Computed values

We ran r²SCAN on sodium iridium fluoride (Na3IrF6) [P21/c] and found that its cell volume (Z = 2) is 253.2 Å³.

We ran r2SCAN+rVV10 on BN [P-6m2] and found that its conventional cell volume is 35.23 Å³ and its number of formula units Z is 2.